1. C12H16N6O10 (P-1): r2SCAN+rVV10 shear modulus 15.4 GPa, Young's modulus 39.7 GPa, Poisson ratio 0.29, density 1.83 g/cm³, hydrostatic bulk modulus 22.9 GPa, universal anisotropy index 7.9
2. Pd2TmSi (Pnma): r²SCAN shear modulus 55.8 GPa, Young's modulus 148 GPa, Poisson ratio 0.33, density 9.99 g/cm³, hydrostatic bulk modulus 142 GPa, universal anisotropy index 0.17
3. WSeCl4 (P-1): r2SCAN+D3(BJ)-ATM (remark: doubtful) mean electron effective mass 3.10 m_e
4. Bi2AuPd6 (C2/m): r²SCAN absorption of a small sphere in water (400 to 700 nm) 16 μm²/μm³, absorption of a small sphere in water (700 to 1350 nm) 5.1 μm²/μm³
5. amorphous 94.7HfO2·5.3La2O3: r2SCAN+rVV10 (remark: a learned potential made the glass) density 9.076 g/cm³, Young's modulus 138.279 GPa, mean coordination of the cations 6.448, mean bond length 2.145 Å, formation energy -3.739 eV/atom
6. AuLaO2 (Immm): r²SCAN highest polar longitudinal frequency 670 cm-1
7. ordered Zr0.5Ti0.5N (R-3m): r²SCAN volume 10.8 Å³/atom
8. La2Ge3Si (Imm2): r²SCAN interband ε2 (3 eV) 12, interband ε2 (5 eV) 10